{"formula": "Rh₄AuAl₅ intermetallic", "sg": "#123", "xc": "r2SCAN", "bandgap calculated with spin–orbit coupling (SOC) [eV]": 0.00}